r2SCAN predicts that triclinic Rh₂ZnO₅ (space group #2) has a conventional cell volume (Z = 2) of 184.3 Å³.